Simulation summary

crystal; space group; theory; unit-cell volume [Å³]; number of atoms in the cell; volume per atom [Å³]
Hg1 O3 Si1; P6_3/m; r2SCAN0; 548.1; 30; 18.27